monoclinic RhAuBi4 (C2/c) by r²SCAN+rVV10 -> field gradient Vzz (Rh) -2.43 ×10²¹ V/m²
orthorhombic BaCaMg4Sb4 (Cmmm), superlattice with 1/1 periodicity by DFT (PBEsol) -> onset of strong absorption (10 per μm) 1.399 eV, reflectance at 589 nm 49.08 %, refractive index at 589 nm 4.678, extinction coefficient at 589 nm 2.124, refractive index at 193 nm 0.627, extinction coefficient at 193 nm 2.022